Simulation summary

Task: estimate the PET-OMAD-S (machine-learned potential) result for TiAlSi (No. 63).
Answer: volume 15 Å³/atom

Q: What does r2SCAN with HSE06 band edges give for Li on Be's site in Ag2BeSnS4 (I-4)?
A: The (+/0) donor level above the valence band is 0.12 eV, the (+/0) donor level below the conduction band is 1.96 eV, the (0/−) acceptor level above the valence band is 0.16 eV and the (0/−) acceptor level below the conduction band is 1.92 eV.

Task: estimate the HSE result for Cd on Si's site in amorphous SiO2 (mean over sites) (remark: this method missed its lab check; a learned potential made the glass; HSE06 spreads holes too much in silica).
Answer: -1 → 0 charge transition level above the valence band top, atoms fixed in the relaxed structure of charge state -1 1.16 eV, vertical charge transition level below the CBM, charge -1 to 0 6.33 eV, -1 → -2 charge transition level above the valence band top, atoms fixed in the relaxed structure of charge state -1 5.86 eV, vertical charge transition level below the CBM, charge -1 to -2 1.63 eV, -2 → -1 charge transition level above the valence band top, atoms fixed in the relaxed structure of charge state -2 2.54 eV and vertical charge transition level below the CBM, charge -2 to -1 4.95 eV

Q: What does r²SCAN give for Rb2Zr(PO4)2 (P-3)?
A: The average QTAIM charge of Rb is 0.90 e, the average QTAIM charge of Zr is 2.82 e, the average QTAIM charge of P is 3.88 e and the average QTAIM charge of O is -1.55 e.

Q: What does r2SCAN with spin–orbit coupling give for RhBr3 (No. 12) (remark: The undoped crystal's own electrons and holes change the coefficient by 10 μV/K or more up to 10¹⁸ per cm³ at 900 K, and the second set's often at heavier doping and lower temperature too. Those values hang on the gap, and on giving electrons and holes the same relaxation time. r2SCAN usually makes a gap too narrow. HSE06 gives these bands a gap of 2.49 eV)?
A: The thermoelectric power of the undoped crystal at 900 K with density-of-states scattering is -255 μV K⁻¹.

Q: What does r2SCAN+U give for Ba2NiNbO6 (No. 225)?
A: The C11 is 194 GPa, the C12 is 112 GPa and the C44 is 98.6 GPa.

Task: estimate the r²SCAN result for AlGeO3 (No. 162) (600 K).
Answer: κ_lat 18 W/m-K, isotopically pure κ_ph 18 W/m-K, κ_L at 100 nm grain size 9.9 W/m-K, lattice thermal diffusivity 5.6 mm²/s, isochoric heat capacity Cv 3.18 MJ/(m³ K) and heat-capacity-weighted phonon–phonon linewidth in per cent of frequency 1.5

Task: estimate the r2SCAN+U result for brownmillerite-type Sr2MnGaO5.
Answer: mean Sr on-site force constant 135 N/m, mean Mn on-site force constant 294 N/m, mean Ga on-site force constant 357 N/m and mean O on-site force constant 180 N/m

Q: What does rev-vdW-DF2 give for Ga2Sb2SeSTe4 (No. 10) (remark: doubtful)?
A: The DOS near E_F (about ±0.2 eV) is 0.422 states/eV per atom.

Q: What does r2SCAN+rVV10 give for Sr2PbS3 (No. 71)?
A: The energy above the convex hull is 9 meV atom⁻¹, the E_coh per atom is 4.59 eV per atom, the D_calc is 4.92 g cm⁻³ and the SOC-corrected formation energy is -1.840 eV per atom.

Q: What does r²SCAN give for NiAsSe (No. 198)?
A: The Re ε_r at 633 nm wavelength is 8.3 and the ε″(633 nm) is 17.

Q: What does r2SCAN with spin–orbit coupling give for p-type conduction in CuScTiS4 (No. 74) (remark: The undoped crystal's own electrons and holes change the coefficient by 10 μV/K or more up to 10²⁰ per cm³ at 300 K, up to 10²⁰ at 600 K and up to 10²⁰ at 900 K, and the second set's often at heavier doping and lower temperature too. Those values hang on the overlap, and on giving electrons and holes the same relaxation time. r2SCAN can close a real gap. HSE06 gives these bands a gap of 0.34 eV)?
A: The (S²σ/τ)_max at T = 300 K is 8.6 ×10¹⁰ W/(m K² s), the (S²σ/τ)_max at T = 600 K is 26 ×10¹⁰ W/(m K² s) and the (S²σ/τ)_max at T = 900 K is 42 ×10¹⁰ W/(m K² s).

Task: estimate the r2SCAN+rVV10 result for Ba2Cu2Cd2S5 (No. 12).
Answer: CBM effective mass 0.28 mₑ

Task: estimate the r2SCAN+rVV10 result for P21/m Ta2Se3(10-1) on P6/mmm YSi2(11-20).
Answer: work of interfacial separation 0.626 J/m^2, minimum atom–atom distance between film and substrate 2.69 angstrom and contact potential difference V_CPD 0.830 eV

Q: What does HSE give for Ge3As2P (No. 12)?
A: The calculated lowest direct bandgap is 0.91 eV and the calculated E_g^SOC is 0.85 eV.

Task: estimate the r2SCAN+rVV10 result for CsGdCdTe3 (Cmcm).
Answer: root-mean-square displacement of cesium atoms along a at 298 K 0.149 angstrom, root-mean-square displacement of cesium atoms along b at 298 K 0.145 angstrom, Cs c-axis RMS displacement at 298 K 0.188 angstrom, root-mean-square displacement of gadolinium atoms along a at 298 K 0.103 angstrom, root-mean-square displacement of gadolinium atoms along b at 298 K 0.136 angstrom and Gd c-axis RMS displacement at 298 K 0.106 angstrom

Q: What does r²SCAN give for MnPd7Te2 (No. 139)?
A: The C_abs/V of a small sphere in water (400–700 nm) is 17 μm²/μm³ and the C_abs/V of a small sphere in water (700–1350 nm) is 4.2 μm²/μm³.

Task: estimate the LDA result for an AuO(110) slab (No. 14) (thickness t = 14.0 Å) (remark: doubtful: it includes the strain energy of another functional's geometry).
Answer: surface energy σ 1.3 J/m^2

Task: estimate the r²SCAN result for HgZn3(CO3)4 (R32).
Answer: mean Bader basin volume V_Bader of Hg 17.4 Å³, mean Bader basin volume V_Bader of Zn 8.8 Å³, mean Bader basin volume V_Bader of C 2.9 Å³ and mean Bader basin volume V_Bader of O 12.4 Å³

Task: estimate the PET-OMat-S (machine-learned potential) result for SnSi4GeC4 (No. 8).
Answer: min. optical phonon freq. at Γ (imag. as negative) 107.1 1/cm

Task: estimate the r²SCAN result for Mg3Ni2In2 (No. 166).
Answer: incompressibility 75 GPa

Task: estimate the r2SCAN+rVV10 result for Tl2AgGeBr5 (No. 36).
Answer: minimum germanium–bromine bond distance d_min 2.54 angstrom, minimum silver–bromine bond distance d_min 2.63 angstrom and minimum thallium–bromine bond distance d_min 3.18 angstrom

Q: What does r2SCAN+rVV10 give for WTi2S6 (No. 12)?
A: The DOS near E_F (about ±0.2 eV) is 0.457 states/eV per atom.

Q: What does r²SCAN give for LiNbAs2O6 (C2)?
A: The volume is 14 Å³/atom.

Task: estimate the r2SCAN with HSE06's shift result for amorphous Zr0.55Y0.45Ox (remark: a learned potential made the glass).
Answer: calculated Tauc optical gap 5.107 eV and index of refraction at 633 nm 2.097

Q: What does TASK give for a (111) surface slab of Nb (≈11 Å thick, Nb → Ti substitution at the outermost Nb sites)?
A: The work function is 3.3 eV.

Q: What does r²SCAN give for Mg6Rh2Cu (P42/mnm) (remark: metallic, and in good metals electrons carry most of the heat)?
A: The ratio of bulk to shear moduli (K/G) is 2.88, the longitudinal elastic wave velocity (v_l) is 4.98 km/s, the transverse sound velocity is 2.42 km/s, the mean acoustic wave velocity is 2.72 km/s, the Debye temp. is 317 K and the minimum phonon thermal conductivity is 0.83 W/m-K.

Task: estimate the r2SCAN and HSE06 result for CaAgF4 (I4/mcm).
Answer: highest LO frequency of the IR-active modes 504 1/cm

Task: estimate the RPA@r2SCAN result for NiGe2 (No. 12).
Answer: ΔH_f 0.0 eV per atom

Task: estimate the HISS result for MnZnGe (P4/nmm) (remark: not the ground state).
Answer: min. optical phonon freq. at Γ (imag. as negative) 61.27 1/cm

Task: estimate the r2SCAN shifted to the HSE06 gap result for La2Si4CN6 (No. 62).
Answer: photon energy hν at the 1 per micron onset of direct absorption 3.65 eV, calculated absorption onset relative to the band gap 0.28 eV, photon energy hν at the 10 per micron onset of direct absorption 4.47 eV, direct-transition absorption coefficient α(589 nm) 0.00 per μm and ideal PCE at 0.5 μm absorber thickness (direct transitions only) 0.6 %

Task: estimate the r2SCAN+rVV10 result for (O2)BiF6 (No. 2).
Answer: electron effective mass at 14° from [01−1] 30 mₑ and m_n* at 11° to the bc-plane normal 48 mₑ